First-principles data

Compound	Symmetry	System	Functional	Result
tetragonal Zn5Ag2Ir	I4/mmm	-	r2SCAN	first-neighbor distance r(Ir–Zn) 2.64 Å; minimum Zn–Zn interatomic distance 2.64 Å; first-neighbor distance r(Ag–Zn) 2.74 Å
TiTa2Ru3	P4/mmm	-	r2SCAN	lightness in the CIE L*a*b* color space 77; colour parameter a* 0.00; b* coordinate in CIELAB colour space -5; C* (CIELAB color) 5
orthorhombic TaY3O7	Cmcm	mobile holes (h⁺)	r2SCAN+SOC	Seebeck coefficient (1e+18 cm⁻³ doping, 900 K) 747 μV K⁻¹; Seebeck coefficient (1e+19 cm⁻³ doping, 900 K) 549 μV K⁻¹; Seebeck coefficient (1e+20 cm⁻³ doping, 900 K) 353 μV K⁻¹; Seebeck coefficient (1e+21 cm⁻³ doping, 900 K) 170 μV K⁻¹
orthorhombic Zn2MgS3	Imm2	magnesium monovacancy	r2SCAN with HSE06 band edges	ZPL (e⁻ capture at q = -1) 2.01 eV; structural relaxation energy after a defect of charge -1 captures an electron 0.52 eV; avg. phonon energy (e⁻ capture at q = -1) 28 meV; lower limit on the Huang–Rhys factor for electron capture by a center of charge -1 18.4; classical activation energy for non-radiative electron capture by a centre of charge -1 1.08 eV; vertical emission energy for radiative electron capture by the -1 state 1.49 eV
orthorhombic Hg3PbS2Se2	Pmm2	Aem2-ordered	HSE06	mass density 7.133 g/cm^3; average nearest-neighbour interatomic distance 2.640 Å; lattice constant a 4.311 Å; lattice parameter b 9.090 Å; c 6.125 Å
monoclinic Cu3O2AsF6	C2/m	-	r2SCAN+U+rVV10	O magnetic moment 0.13 μ_B
tetragonal PdNi2Co	P4/mmm	-	r2SCAN+SOC	MAE per unit volume -1.12 MJ/m³; MCA energy -0.11 meV per magnetic atom; spin magnetisation 0.91 T
rhombohedral KCs3H4S4	R3m	-	r2SCAN	average high-frequency dielectric constant 2.684; direction-averaged n(0) 1.638; ne − no -0.077
monoclinic LiHSO4	P21/c	-	r2SCAN+rVV10	K0 25 GPa
tetragonal Nb3Sr2FrO10	P4/mmm	-	r2SCAN	distance to the convex hull 0.0 meV atom⁻¹; mass density 5.74 g/cm^3; DFT+SOC formation energy -3.057 eV atom⁻¹
BiCu2O2(AsO4)	Pnma	-	r2SCAN	abs(m_spin) on Cu (SOC) 0.63 μ_B
tetragonal Al4Au3La2Si	P-4m2	-	r2SCAN	computed band gap Eg 0.00 eV
orthorhombic NpCsBr4	Cmcm	-	r2SCAN+rVV10	first-neighbor distance r(Np–Br) 2.78 Å; first-neighbor distance r(Cs–Br) 3.67 Å
rhombohedral Ba7AlB6O18	R-3	-	r2SCAN	K 67.7 GPa
orthorhombic AlBAs2	Pmn21	-	PBEsol	volume per atom 17.8 Å³/atom
Ho6Ni2Sn	Immm	-	r2SCAN	imaginary part of the dielectric constant due to interband transitions at 0.5 eV 73; imaginary part of the dielectric constant due to interband transitions at 0.75 eV 49; imaginary part of the dielectric constant due to interband transitions at 1 eV 35; imaginary part of the dielectric constant due to interband transitions at 1.25 eV 27; imaginary part of the dielectric constant due to interband transitions at 1.5 eV 23; imaginary part of the dielectric constant due to interband transitions at 2 eV 17